Calculated properties

Ni₂MgO₄ in I4₁/amd, at a temperature of 300 K by r2SCAN+U -> phonon frequency below which 50% of the heat is carried for a grain size of 100 nm 119 cm⁻¹, phonon frequency below which 90% of the heat is carried for a grain size of 100 nm 345 cm⁻¹
KPb2Cl5 in P21/c by r2SCAN+rVV10 -> avg. on-site spring constant k of K 26 N/m, avg. on-site spring constant k of Pb 62 N/m, avg. on-site spring constant k of Cl 45 N/m
manganese titanate in Cmcm, at a temperature of 300 K by r2SCAN+U -> lattice thermal conductivity along the a axis within a single 100 nm grain 3.7 W/(m·K), grain-interior phonon thermal conductivity parallel to b at 100 nm grain size 3.1 W/(m·K), c-axis lattice thermal conductivity of a single 100 nm grain 6.0 W/(m·K)
CoPuBr6 in C2/m by r2SCAN+U+rVV10 -> atomic volume 31.4 A^3/atom
F-43m ScPtSb(100) on Fd-3m Ge(100) by r2SCAN+rVV10 with HSE06 band edges -> valence band discontinuity ΔE_v (positive if higher in ScPtSb) 0.117 eV, conduction band discontinuity ΔE_c (positive if higher in ScPtSb) 0.223 eV
HgZn2Te3 in Imm2 by GAM (remark: without LO-TO splitting) -> highest-frequency Γ mode without LO–TO splitting 144 cm⁻¹
cinnabar-type mercury telluride, temperature: 300, bands: hse06, carriers: electrons, doping: 19 by perturbation theory (r2SCAN) -> high-frequency dielectric constant used as input to AMSET 14.4
C₆H₁₄N₈NiO₂ in P2₁/c by HSE06 hybrid DFT -> calculated band gap E_g 2.88 eV
Ga₂CuAgO₄ in P6̄m2, self-trapped hole (STH) by r2SCAN meta-GGA (remark: no self-trapped carrier was found) -> energy gain upon self-trapping 0.00 eV
In₂PtY₈ in C2/m by r2SCAN meta-GGA -> second-order elastic constant C11 69.3 GPa, second-order elastic constant C12 42.8 GPa, second-order elastic constant C13 40.7 GPa, second-order elastic constant C22 87.1 GPa, second-order elastic constant C23 43.0 GPa, second-order elastic constant C33 81.6 GPa
a-Al₄₀O₆₀, Pt interstitial, average over sites by HSE06 hybrid DFT (remark: this method missed its lab check; a learned potential made the glass; only 1 of 6 sites gave a value) -> vertical transition level (0 → -1) relative to the valence band maximum 5.94 eV, E_c − E_vert(0→-1) -0.67 eV
EuK₃Ge₂O₇ in P6₃/mmc by r2SCAN shifted to the HSE06 gap -> threshold energy for direct absorption of 1 per micrometer 3.85 eV, calculated excess of the optical onset over the energy gap 0.07 eV, threshold energy for direct absorption of 10 per micrometer 8.21 eV, α_direct at λ = 589 nm 0.00 per μm, ideal solar cell efficiency for a 0.5 μm thick absorber with direct absorption only 0.2 %
IrK₃Br₆ in P2₁/c, 193Ir Mössbauer effect by r2SCAN+rVV10 -> δ(Ir) relative to metallic Ir -2.07 mm/s
C₁₆H₂₀CuN₄O₆ in P1̄ by r2SCAN+SOC -> m_L(Cu) with the spin axis along [0.76 1 −0.32] 0.019 Bohr magnetons, m_L(Cu) with the spin axis along [1 −0.28 −0.47] 0.023 Bohr magnetons
Zn4Si2O7(OH)2·H2O in Imm2 by HSE06 hybrid DFT -> calculated smallest direct gap 5.42 eV
PbPd₂Tm₂ in P4/mbm by r2SCAN meta-GGA -> energy below which phonons contribute half of the electrical resistivity at 77 K 8.2 meV
α-Ta(100)/orthorhombic CaSO₄(010) interface by r2SCAN+rVV10 with HSE06 band edges (remark: this method failed a lab check: a barrier's change between two metals on one substrate) -> n-type Schottky barrier height 2.60 eV, p-type Schottky barrier height 5.62 eV
In₂ZnSr₄ in R3̄m by r2SCAN meta-GGA -> ΔE_f -0.34 eV per atom
barium aluminum tantalate in Fm3̄m by WC -> hole eff. mass (directional harmonic avg.) 1.170 m₀
Zn₂SrO₃ in Immm by r2SCAN meta-GGA -> bulk modulus B_0 134 GPa
CdRb₂F₄ in I4/mmm, ε_biax = +1.6% in the (001) plane by vdW-DF3-opt1 -> calculated band gap E_g 3.79 eV
HfLa₂N₂S₂ in I4/mmm by r2SCAN meta-GGA -> Hf–N nearest-neighbor distance 2.12 Å, Hf–S nearest-neighbor distance 2.60 Å, La–N nearest-neighbor distance 2.75 Å
PdIr₃Sr₂Sb₄ in P4̄m2 by r2SCAN meta-GGA -> resistivity–mean free path product along the worst axis 49.0 ×10⁻¹⁶ Ω m²
GaBa₂SbO in P2₁/m, at a temperature of 600 K by r2SCAN+rVV10 -> 3rd-order/2nd-order force ratio in percent for thermal displacements with classical statistics 30, percent of heat-carrying phonon scattering due to four-phonon processes 12, percentage of κ_lat carried by phonon coherences 10
Rh₃RuHf₄ in Amm2 by r2SCAN meta-GGA -> ΔE_f -0.90 eV per atom
ZnLiRbSe₂ in I4̄m2 by vdW-DF-C09 -> atomic volume 23.5 A^3/atom
Y2ZnGa in Immm by SevenNet-l3i5 (machine-learned potential) -> atomic volume 23.0 A^3/atom
CuAgTl₂Br₅ in Cmc2₁ by r2SCAN+U+rVV10 -> Tl 6s projected DOS at the Fermi level (states/eV per Tl atom) 0.37, Tl 6p projected DOS at the Fermi level (states/eV per Tl atom) 0.039, Ag 4d projected DOS at the Fermi level (states/eV per Ag atom) 0.67, Cu 3d projected DOS at the Fermi level (states/eV per Cu atom) 0.50, Br 4p projected DOS at the Fermi level (states/eV per Br atom) 0.55
HfPN₃ in C2/c, at a temperature of 300 K by r2SCAN meta-GGA -> lattice thermal conductivity along the a axis within a single 100 nm grain 3.8 W/(m·K), grain-interior phonon thermal conductivity parallel to b at 100 nm grain size 3.5 W/(m·K), c-axis lattice thermal conductivity of a single 100 nm grain 8.1 W/(m·K)
AuLa₂ in Pnma by r2SCAN meta-GGA (remark: metallic, and in good metals electrons carry most of the heat) -> bulk/shear modulus ratio 3.14, longitudinal sound velocity v_L 2.75 km s⁻¹, v_t 1.30 km s⁻¹, average sound speed v_avg 1.46 km s⁻¹, Debye temperature θ_D 139 K, amorphous limit of the lattice thermal conductivity 0.30 W/(m·K)
Bi₂Sn₂InTl in Cm by HSE06 hybrid DFT -> calculated band gap E_g 0.00 eV
AsOF in Cc by r2SCAN+rVV10 -> calculated electronic band gap E_g in the nonpolar reference state 3.29 eV